Computed values

r2SCAN+rVV10 with HSE06 band edges predicts that MoS2 on MoSeTe has a conduction-band edge of MoS<sub>2</sub> above that of MoSeTe of -0.682 eV.
r2SCAN with HSE06 band edges gives Al replacing Si (Al<sub>Si</sub>) in 21R-SiC (3a site at x = 0, y = 0, z = 0.24, growth conditions giving the lowest defect formation energy) (remark: further charges may be stable) an E<sub>f</sub>(q = -1, E<sub>F</sub> = E<sub>VBM</sub>) of 2.16 eV.
DFT (r2SCAN) gives IrLa<sub>2</sub>Ge<sub>3</sub> (No. 69) a density of states at the Fermi level with spin-orbit coupling of 0.33 per eV per atom.
r2SCAN+rVV10 predicts that cubic ScN(100) covered by tetragonal FeGa<sub>3</sub>(001) has a separation work of 1.34 J/m2, a closest atomic contact across the interface of 2.00 angstrom and an interface dipole Δ of 1.07 eV.